r2SCAN run on Ag2P3 (C2/m, no. 12) finished: e-ph coupling parameter for 0.05 doped holes per atom using the r²SCAN functional = 0.23, r2SCAN ωln for hole doping of 0.05 per atom = 10.2 meV, superconducting Tc from an anisotropic r2SCAN calculation at a hole concentration of 0.05 per atom = 0.0 K, superconducting Tc at 0.05 holes/atom (r2SCAN) = 0.0 K